According to r2SCAN+rVV10, C16H18BrNO4 [P21] has an electron mass (along b) of 6.6 m_e.

At the r2SCAN+U+rVV10 level, NiHCl4 [P-1, No. 2] shows an electron mass (at 14° from the normal to the ab plane) of 4.7 m_e and an electron mass (at 8° from b) of 23 m_e.